Calculated properties

- ZnGa2GeN4 [Pmn21, No. 31], temperature: 300, grain: 20, mass of: Ga, mass: 28.1: Boltzmann equation in r²SCAN, with Ga's mass set to 28.1 mean lattice thermal conductivity at 300 K by the Boltzmann equation in r2SCAN, with one element's mass changed 72.58 W/(m K), lattice thermal conductivity in its best direction at 300 K by the Boltzmann equation in r2SCAN, with one element's mass changed 77.97 W/(m K), lattice thermal conductivity in its worst direction at 300 K by the Boltzmann equation in r2SCAN, with one element's mass changed 67.06 W/(m K), ratio of the best direction's lattice thermal conductivity to the worst's at 300 K by the Boltzmann equation in r2SCAN, with one element's mass changed 1.16, mean lattice thermal conductivity with one isotope of each element at 300 K by the Boltzmann equation in r2SCAN, with one element's mass changed 77.79 W/(m K), mean width of the phonons, as a share of their frequency, at 300 K by the Boltzmann equation in r2SCAN, with one element's mass changed 0.50 %
- HoGaO3 [Pnma], temperature: 300, mass of: Ho, mass: 40.1: Boltzmann equation in r²SCAN, with Ho's mass set to 40.1 mean lattice thermal conductivity at 300 K by the Boltzmann equation in r2SCAN, with one element's mass changed 7.96 W/(m K), lattice thermal conductivity in its best direction at 300 K by the Boltzmann equation in r2SCAN, with one element's mass changed 8.25 W/(m K), lattice thermal conductivity in its worst direction at 300 K by the Boltzmann equation in r2SCAN, with one element's mass changed 7.52 W/(m K), ratio of the best direction's lattice thermal conductivity to the worst's at 300 K by the Boltzmann equation in r2SCAN, with one element's mass changed 1.10, mean lattice thermal conductivity with one isotope of each element at 300 K by the Boltzmann equation in r2SCAN, with one element's mass changed 7.99 W/(m K), mean width of the phonons, as a share of their frequency, at 300 K by the Boltzmann equation in r2SCAN, with one element's mass changed 1.99 %